DFT results

Q: What does r²SCAN give for Li$_{4}$C$_{3}$ (space group C2/m)?
A: The unit-cell volume (14 atoms) is 136.8 Å³.

Q: What does GGA-PBEsol give for CdLaMg (space group Cmcm)?
A: The unit-cell volume is 303.8 Å³ and the number of formula units Z is 4.

Task: estimate the PET-OMat-S (machine-learned potential) result for HoAs (space group Fm-3m) (remark: not the ground state).
Answer: unit-cell volume (8 atoms) 194.7 Å³ and volume per atom 24.34 Å³

Q: What does GGA-PBE give for Ta$_{2}$LiB$_{6}$ (space group P6/mmm)?
A: The unit-cell volume (9 atoms) is 80.19 Å³.